DFT results

S$_\text{Cl}$ in C$_{10}$Cl$_{8}$ (P2$_{1}$/c) (4e site (0.47, 0.5, 0.16), in equilibrium with the decomposition products of the host) was studied in r²SCAN+rVV10 with HSE06 band edges, where its E$_{form}$ at the VBM (q = +1) equals 2.13 eV, its E$_{form}$ at the VBM (q = 0) equals 1.41 eV and its E$_{form}$ at the VBM (q = -1) equals 3.12 eV.
Within r2SCAN, Rh$_{2}$TiZr$_{3}$ (P4mm) is found to have a K$_{0}$ of 147 GPa.
Zn substituting for Cd (site 1 of 3) in Cd3Hg5Se8 (Pm) (1 in 6) was studied in r2SCAN, where its lattice parameter along the a axis equals 7.512 Å, its unit cell dimension b equals 4.338 Å, its length of lattice vector c equals 14.40 Å, its mean distance between the dopant and its 4 nearest neighbours equals 2.495 Å and its change in average atomic volume equals -1.448 %.
Within r2SCAN, Y5Al2Te (I4/mcm) is found to have a shear modulus G of 26.1 GPa, an E-modulus of 67.6 GPa, a Poisson ratio of 0.30, a mass per unit volume of 4.77 g cm⁻³, an incompressibility K of 52.5 GPa and a universal anisotropy of 3.4.